Fr2NaBiBr6 (francium sodium bismuth bromide) [Fm-3m] was studied in r2SCAN shifted to the HSE06 gap + SOC, where its onset of direct absorption at 10 per μm equals 3.36 eV, its direct absorption at 589 nm equals 0.00 per μm and its efficiency of an ideal solar cell 0.5 μm thick by direct absorption equals 1.8 %.